compound; space group; method; unit cell volume [Å³]; number of atoms in the cell
HfNbCN; P3m1; GGA-PBEsol; 44.92; 4